Calculated properties

compound	symmetry	method	result
SrIr2B2	Fddd	DFT (r2SCAN)	volume of the conventional unit cell 611.6 Å³; number of formula units Z 8; volume per atom 15.29 Å³
IrCo4Al7	#47	PET-OMat-S (machine-learned potential)	volume of the conventional unit cell (12 atoms) 179.0 Å³
Ba3Cu2ScInO5Te2	#64	hybrid DFT (HSE06)	unit cell volume (112 atoms) 2119 Å³
fcc platinum	-	GFN1-xTB (tight binding)	unit-cell volume 69.27 Å³; number of atoms in the cell 4